## monoclinic Bi₂CuAlS₅ [P2₁/m]
r2SCAN+rVV10 results
unit cell volume: 411.8 Å³
number of atoms in the cell: 18